Simulation summary

Formula & Space group & Method & Energy above the hull (EAH) [meV per atom] & Cohesive energy of the solid [eV/atom] & N(E$_{F}$) [per eV per atom] & Bare Sommerfeld coefficient [mJ/(mol K²)] & ρ$_{calc}$ [g/cm^3] & ΔE$_{f}$ with SOC [eV/atom] \\
\hline
Cs$_{3}$Pb$_{2}$F$_{9}$ & P$\bar{3}$m1, trigonal & r2SCAN & 97 & 3.69 & 0.02 & 0.8 & 5.22 & -2.534 \\